Calculated properties

SnGe7Si4 (P1, #1) (ε_biax = -1.6% in the (001) plane) was studied in r2SCAN, where its maximum distance from Sn to its first-shell neighbors equals 2.586 Å and its out-of-plane strain normal to (001) equals 0.614 %.